Simulation summary

[MACE-MPA-0 (machine-learned potential)] MgPbCSe (#160): cell volume (hexagonal axes) = 285.7 Å³, number of formula units Z = 3
[MEAM (force field)] VPd (P4/mmm): unit cell volume = 28.72 Å³, number of formula units Z = 1
[r2SCAN+rVV10] CrTe16S7O56 (#6): volume of the unit cell = 1142 Å³, number of formula units Z = 1, volume per atom = 14.28 Å³
[r²SCAN] Co3Ga4 (#12): volume of the conventional unit cell (42 atoms) = 552.3 Å³
[r²SCAN] La2Ta4Si3GeC2 (I4mm): unit cell volume (24 atoms) = 425.6 Å³
[r²SCAN] AgCuMgSiSe4 (I-4): cell volume V = 375.4 Å³, number of formula units Z = 2
[GGA-PBEsol] MnPd4Cu (#2): unit cell volume (Z = 1) = 83.43 Å³
[GGA-PBE] ordered Ti0.5Hf0.5O2 (#216): unit cell volume (24 atoms) = 658.4 Å³, volume per atom = 27.43 Å³
[HSE] o-hafnium oxide (#29): conventional cell volume = 133.6 Å³, number of atoms in the cell = 12
[PET-MAD-S 1.6 (machine-learned potential)] ordered Sn0.5Ge0.5O2 (#65): unit-cell volume = 128.2 Å³, number of atoms in the cell = 12, volume per atom = 10.68 Å³
[r²SCAN] NdNiSi2 (Cmcm): conventional cell volume = 274.7 Å³, number of formula units Z = 4
[HSE] scandium(III) sulfide (#70): unit-cell volume (Z = 16) = 1706 Å³
[GGA-PBEsol] CsVN2 (#227): volume of the unit cell = 567.8 Å³, number of atoms in the cell = 32
[HSE] Zn2Ga2AlAs3S2 (#160): volume of the unit cell (hexagonal axes) = 656.4 Å³, number of formula units Z = 3, volume per atom = 21.88 Å³
[r²SCAN] CaAlAcO4 (#107): cell volume V = 178.5 Å³, number of atoms in the cell = 14
[GFN1-xTB (tight binding)] Ag2ClI (#122): unit cell volume = 507.9 Å³, number of formula units Z = 4
[r²SCAN] Ti4Co3 (#148) (remark: doubtful): conventional cell volume (hexagonal axes, Z = 6) = 579.4 Å³
[r²SCAN] Na3TeH (Pm-3m): cell volume (5 atoms) = 105.2 Å³
[r2SCAN+rVV10] Pb3Si5 (#25): unit-cell volume = 212.2 Å³, number of atoms in the cell = 8
[GGA-PBEsol] Na2BaNb2O7 (I4/mmm): cell volume V (Z = 2) = 319.7 Å³
[r²SCAN] Y9In3C2 (#164): volume of the conventional unit cell (14 atoms) = 354.9 Å³
[LDA] YAgSe2 (#12): conventional cell volume (Z = 4) = 387.8 Å³
[CHGNet 0.3.0 (machine-learned potential)] Sr2Mn2OTe2F2 (#139): unit-cell volume = 391.9 Å³, number of formula units Z = 2
[GGA-PBEsol] rocksalt yttrium monoselenide: volume of the unit cell (8 atoms) = 184.4 Å³
[r2SCAN+rVV10] K2Cd3Cl8 (R-3m): unit cell volume (hexagonal axes, 39 atoms) = 1109 Å³
[SevenNet-0 (machine-learned potential)] Li3AuF6 (R3): unit-cell volume (hexagonal axes, Z = 3) = 341.7 Å³
[r²SCAN] Co6BSn2 (#225): unit cell volume = 420.3 Å³, number of formula units Z = 4
[HSE06+D3(BJ)] As4Se4IBr3 (#8): unit-cell volume = 625.4 Å³, number of formula units Z = 2
[r2SCAN+D3] LiOH (P4/nmm): unit-cell volume (6 atoms) = 50.04 Å³
[GGA-PBE] GaAlSb2 (P-4m2): cell volume = 120.6 Å³, number of formula units Z = 1, volume per atom = 30.15 Å³
[GGA-PBE] defect chalcopyrite zinc thiogallate (#82): unit cell volume (14 atoms) = 303.0 Å³, volume per atom = 21.64 Å³
[GGA-PBEsol] L12 Ni3In: cell volume V = 49.96 Å³, number of atoms in the cell = 4